crystal	space group	method	cell volume V (hexagonal axes) [Å³]	number of formula units Z
Cd$_3$HgS$_2$Se$_2$	R3m	r²SCAN	655.8	3